Computed values

rhombohedral CoNiSi4 (cobalt nickel silicide) (R-3m) / DFT (LDA) / unit cell volume (hexagonal axes, 18 atoms): 221.9 Å³ / volume per atom: 12.33 Å³
rhombohedral CdZn6Se7 (cadmium zinc selenide) (R3m) / r²SCAN+D3(BJ) / unit cell volume (hexagonal axes, Z = 3): 972.6 Å³ / volume per atom: 23.16 Å³
monoclinic Zn-Pt compound ZnPt5 (C2/m) / BEEF-vdW / unit cell volume: 187.8 Å³ / number of atoms in the cell: 12
LaPt (Cmcm) / AM05 / unit cell volume: 194.5 Å³ / number of formula units Z: 4